Crystal & Space group & Case & Functional & Result \\
\hline
tetragonal Sr$_4$SbAsO & I4mm, no. 107 & - & HSE06 + SOC & a-axis Seebeck coefficient α$_a$ (undoped, T = 900 K) -265 μV K⁻¹; undoped c-axis Seebeck coefficient at 900 K -726 μV K⁻¹ \\
C33H24N4 & P1 & - & r2SCAN+rVV10 shifted to the HSE06 gap & zero-frequency electronic refractive index 2.01; clamped-ion dielectric permittivity ε(∞) 4.04; index of refraction at 589 nm 2.19; static electronic birefringence 0.262; Δn at 589 nm 0.434; Abbe value 5.6 \\
tetragonal Y$_5$AgTe$_4$ & I4/m, no. 87 & - & hybrid DFT (HSE06) & calculated energy band gap 0.00 eV \\
Na3LiTh2Te6 & C2/m & - & r2SCAN+rVV10 & electron density-of-states effective mass 1.0 mₑ; N$_c$ at 300 K 2.7e+19 cm⁻³; energy difference between the first and second conduction bands 0.24 eV; m$_h$* 1.3 mₑ; hole density-of-states effective mass 1.9 mₑ; effective density of states for holes at T = 300 K 6.7e+19 cm⁻³ \\
monoclinic NaInSb$_4$ & C2/c, no. 15 & - & r2SCAN+rVV10 & calculated energy band gap 0.85 eV \\
rhombohedral In$_6$TeO$_{12}$ & R$\bar{3}$, no. 148 & magnesium-on-indium substitution & r2SCAN with HSE06 band edges & spectral width of the emission at T = 300 K (e⁻ capture, initial q = 0) 0.60 eV \\
RbK2OI & P4/mmm & - & r2SCAN+rVV10 & EFG V$_{zz}$ (Rb) -17.4 ×10²¹ V/m²; electric field gradient asymmetry η at the rubidium nucleus 0.00; magnitude of the Rb quadrupole coupling constant 56.3 MHz; max. NQR freq. (Rb) 28.2 MHz; EFG V$_{zz}$ (K) -8.99 ×10²¹ V/m²; electric field gradient asymmetry η at the potassium nucleus 0.02 \\
tetragonal Ba$_4$Rh$_2$Ag & I$\bar{4}$2d, no. 122 & platinum-on-silver substitution, 1 out of 4 & DFT (PBEsol) & substitution energy -0.94 eV \\